Ca2O6SnV [P2_1/c, no. 14] by HSE06 → computed band-gap energy 2.76 eV
NdGeBO5 [P21/c] by HSE06 (remark: 4f levels left out) → computed band-gap energy 6.15 eV
AsFe5Si [P4/mmm, no. 123], -3% biaxial strain in the (001) plane by HSE06 → computed band-gap energy 0.00 eV
O21Ru6Sr7 [R3, no. 146] by HSE06 → computed band-gap energy 0.00 eV
B2NP [P-4m2], +0.8% biaxial strain in the (001) plane by PBEsol → computed band-gap energy 0.28 eV
Ga6MoTi [I4_1/amd, no. 141] by r2SCAN → computed band-gap energy 0.00 eV
HfMoN2 [Pnma, no. 62], (010) slab, 6.0 Å film by r2SCAN+SOC → computed band-gap energy 0.00 eV
As2Ca2Sr [P-3m1, no. 164] by PBEsol → computed band-gap energy 1.44 eV